First-principles data

## cementite-type Cr3C(010)/antifluorite Be2C(111) interface
r²SCAN+rVV10 with HSE06 band edges results
remark: this method failed a lab check: a barrier's change between two metals on one substrate
E_c − E_F at the interface: 0.891 eV
E_F − E_v at the interface: 1.02 eV

## orthorhombic V2B3(010)/tetragonal Sr3SiO5(101) interface
r²SCAN+rVV10 with HSE06 band edges results
remark: this method failed a lab check: a barrier's change between two metals on one substrate
E_c − E_F at the interface: 1.85 eV
E_F − E_v at the interface: 3.77 eV

## Ti2AlC on 4H-SiC(0001)
r²SCAN with HSE06 band edges results
remark: this method failed its lab check
E_c − E_F at the interface: 1.03 eV
E_F − E_v at the interface: 2.11 eV

## Rh(111) on Sr-ended SrHfO3(101) (orthorhombic perovskite structure)
r²SCAN+rVV10 with HSE06 band edges results
E_c − E_F at the interface: 2.89 eV

## ZrRuSi on diamond(111)
r²SCAN with HSE06 band edges results
remark: this method failed its lab check
E_c − E_F at the interface: 4.15 eV
E_F − E_v at the interface: 1.15 eV

## Rh(001)/TiO2-terminated BaTiO3(001) (cubic perovskite type) interface
r²SCAN+rVV10 with HSE06 band edges results
E_c − E_F at the interface: 0.39 eV

## Sc5Si3 on Si(100), with B segregation
r²SCAN with HSE06 band edges results
remark: this method failed its lab check
E_c − E_F at the interface: 0.18 eV
E_F − E_v at the interface: 0.94 eV

## monolayer WS2 on Pd(111)
r²SCAN+rVV10 with HSE06 band edges results
remark: this method failed a lab check: a barrier's change between two contacts, against spectra
E_c − E_F at the interface: 1.05 eV
E_F − E_v at the interface: 1.02 eV